Simulation summary

Compound  Symmetry  Method  Remark  Result
SrPtZn intermetallic  Pnma, #62  r2SCAN  -  unit-cell volume (Z = 4) 260.9 Å³
francium potassium chloride (FrK4Cl5)  Immm, #71  r2SCAN+rVV10  -  unit-cell volume 666.6 Å³; number of atoms in the cell 20
CdRhNiIn intermetallic  F-43m, #216  MS-B86bl  -  unit-cell volume (Z = 4) 252.5 Å³
Sc2AgMg intermetallic  Cmcm, #63  PBEsol  -  unit-cell volume (Z = 4) 331.4 Å³
CaSmCoRuSi2  P4/nmm, #129  r2SCAN  -  unit-cell volume 229.7 Å³; number of formula units Z 2
K2NaLiNb4O8  P-3m1  r2SCAN+rVV10  -  unit-cell volume 180.3 Å³; number of atoms in the cell 16
Ca12Ni3Ga4 intermetallic  R3, #146  r2SCAN  -  unit-cell volume (hexagonal axes) 1617 Å³; number of atoms in the cell 57
Pb2SeBr2  R-3m, #166  rev-vdW-DF2  doubtful: it relaxed to a cell whose proportions differ from the given one's by over 8%  unit-cell volume (hexagonal axes, 15 atoms) 493.8 Å³
Ca4Zn intermetallic  I4/mmm, #139  HSE06  -  unit-cell volume (10 atoms) 363.3 Å³
Ni3Pt5Zn2 intermetallic  Cmmm, #65  r2SCAN  -  unit-cell volume 270.4 Å³; number of formula units Z 2; volume per atom 13.52 Å³
V3GaN  Cmcm  PBEsol  -  unit-cell volume 231.3 Å³; number of atoms in the cell 20
iron nickel platinum silicide (Fe4Ni3PtSi16)  I4/mmm, #139  r2SCAN  -  unit-cell volume 627.8 Å³; number of formula units Z 2; volume per atom 13.08 Å³
ordered Ba0.5Sr0.5I2  Pm, #6  r2SCAN+rVV10  -  unit-cell volume (18 atoms) 706.0 Å³
strontium zinc oxide (Sr4ZnO5)  P-1, #2  r2SCAN  -  unit-cell volume 320.8 Å³; number of formula units Z 2
gold cobalt telluride (AuCoTe2)  P63/mmc, #194  PET-MAD-S 1.6 (machine-learned potential)  -  unit-cell volume (Z = 2) 192.4 Å³
nickel vanadium oxide (Ni3VO5)  C2/m, #12  r2SCAN+U  -  unit-cell volume (Z = 8) 716.4 Å³; volume per atom 9.950 Å³
RuIn2 intermetallic  P4/mmm, #123  HSE06  -  unit-cell volume 62.70 Å³; number of formula units Z 1
Li2HgSiSe4  I-4, #82  r2SCAN+rVV10  -  unit-cell volume (Z = 2) 383.4 Å³; volume per atom 23.96 Å³
Sc5AsS4  Immm  r2SCAN+rVV10  -  unit-cell volume 361.6 Å³; number of atoms in the cell 20
iron thiochromite (FeCr2S4)  C2/m, #12  CHGNet 0.3.0 (machine-learned potential)  -  unit-cell volume 190.8 Å³; number of atoms in the cell 14; volume per atom 13.63 Å³
barium calcium zinc silicide (BaCaZn2Si2)  P-3m1, #164  PET-OMAD-S (machine-learned potential)  -  unit-cell volume 137.5 Å³; number of formula units Z 1
lanthanum bismuth iron oxide (La2BiFeO6)  P-6m2, #187  PBE  -  unit-cell volume 163.0 Å³; number of formula units Z 1
hexagonal diamond elemental tin  -  GFN1-xTB (tight binding)  -  unit-cell volume (4 atoms) 138.1 Å³
rock-salt tantalum(IV) carbide  Fm-3m, #225  LDA  -  unit-cell volume (8 atoms) 85.81 Å³; volume per atom 10.73 Å³